DFT results

compound  symmetry  theory  remark  result
MgNi₂In  P6₃/mmc  DFT (r2SCAN)  -  volume of the conventional unit cell (Z = 2) 120.1 Å³
LaRu₂P₂  I4/mmm  DFT (PBEsol)  -  volume of the conventional unit cell (Z = 2) 170.5 Å³
Hg₆ZnCd₅Se₄Te₈  Fmm2  Stillinger-Weber (force field)  -  volume of the conventional unit cell 2999 Å³; number of atoms in the cell 96; volume per atom 31.24 Å³
Fe₂CoMn₃  P2/m  DFT (PBEsol)  not the ground state; doubtful  volume of the conventional unit cell 60.36 Å³; number of formula units Z 1; volume per atom 10.06 Å³